Simulation summary

LDA gives ordered CdSe0.5Te0.5 (P4/mmm) a formation energy of -0.3 eV per atom.
LAK gives BaSr3Hf4O12 (Amm2) (remark: doubtful: it includes the strain energy of another functional's geometry) a formation energy of -3.8 eV per atom.
r2SCAN+rVV10 gives C7H6N6O6 (P-1) a formation energy of -0.1 eV per atom.
r2SCAN+rVV10 gives La4SbSe3 (I4/mmm) a formation energy of -2.1 eV per atom.
PBEsol predicts that CrRu2MgZn (Pmmn) has a formation energy of 0.0 eV per atom.
MS-B86bl gives Heusler AlPd2Zr a formation energy of -0.9 eV per atom.
r2SCAN+rVV10 predicts that Hf2TiGeO8 (Cmmm) (remark: doubtful: it includes the strain energy of another functional's geometry) has a formation energy of -3.2 eV per atom.
GAM predicts that Br6LaNaSr (P3) (remark: doubtful: it includes the strain energy of another functional's geometry) has a formation energy of -1.9 eV per atom.
MACE-MPA-0 (machine-learned potential) gives Co2MnNi2 (C2/m) a formation energy of 0.0 eV per atom.
r2SCAN+rVV10 gives BaPd2Sc (Pmmn) a formation energy of -0.6 eV per atom.
r²SCAN gives CaCdF6Rb2 (I4/m) a formation energy of -3.2 eV per atom.
HSE06 predicts that As3CsO6 (P2_1) has a formation energy of -1.4 eV per atom.
PBEsol predicts that Sc2ZrO (P63/mmc) has a formation energy of -1.6 eV per atom.
When Sr2MgSi2O7 (P-421m) is measured, the formation enthalpy is -921.74 kcal/mol (298 K). r2SCANh gives melilite-type strontium magnesium disilicate a formation energy of -3.3 eV per atom.
HSE06 predicts that Co2In3Y3 (P-62m) has a formation energy of -0.2 eV per atom.
r²SCAN gives Zn6Ga (R-3) a formation energy of 0.1 eV per atom.
r2SCAN+U predicts that C2FeKO6 (R-3) has a formation energy of -1.8 eV per atom.
r²SCAN gives F6Fr2NaY (Fm-3m) a formation energy of -3.6 eV per atom.
r²SCAN gives Fe3Pt2Rh (P4/mmm) a formation energy of -0.3 eV per atom.
r2SCAN+rVV10 predicts that CF4 (carbon tetrafluoride) (C2/c) has a formation energy of -2.0 eV per atom.
r²SCAN predicts that HfFeNiSi2 (Cccm) has a formation energy of -0.6 eV per atom.
SCAN gives CNb2Ta (P6_3/mmc) (remark: doubtful: it includes the strain energy of another functional's geometry) a formation energy of -0.3 eV per atom.
r2SCAN+rVV10 predicts that AuCl3Rb4 (Cmmm) has a formation energy of -1.7 eV per atom.
r2SCAN+rVV10 gives CuNaSe2 (P2_1/c) a formation energy of -0.6 eV per atom.
r²SCAN gives IrSnGe (F-43m) a formation energy of -0.2 eV per atom.
Experiment gives Sn (grey, Fd-3m) a formation enthalpy of -2.1 kJ/mol (relative to white Sn). r²SCAN predicts that Sn (P63/mmc) has a formation energy of 0.2 eV per atom.
r2SCAN+rVV10 predicts that Ti2GeO6 (I41/amd) has a formation energy of -2.8 eV per atom.
r²SCAN gives Al9BaMn2 (P6/mmm) a formation energy of -0.2 eV per atom.
r²SCAN gives Bi2Ca2ClO12P3 (Cm) a formation energy of -2.5 eV per atom.
r²SCAN gives ordered Zr0.5Ti0.5MnGe (P-62m) a formation energy of -0.6 eV per atom.
r2SCANh predicts that CuO2Y (P2_1/m) has a formation energy of -2.6 eV per atom.
HSE06 predicts that GaAl4As5 (P21) has a formation energy of -0.6 eV per atom.